Computed values

ScHf2Ru3 (P-3m1); r²SCAN; interband ε2 (3 eV) 16; interband ε2 (5 eV) 16
intermetallic Mg6Pd2Pt (P-3m1, #164); r²SCAN; interband ε2 (3 eV) 7.2; interband ε2 (5 eV) 3.7